DFT results

K2NaBr3 (space group Immm) by hybrid DFT (HSE06) -> unit cell volume (12 atoms) 403.9 Å³
Cu3In (space group P-3m1) by DFT (PBEsol) -> unit cell volume (4 atoms) 57.53 Å³